DFT results

Formula	Symmetry	Method	Unit cell volume [Å³]	Number of atoms in the cell
Mn2AlSb	P21	MACE-MPA-0 (machine-learned potential)	121.5	8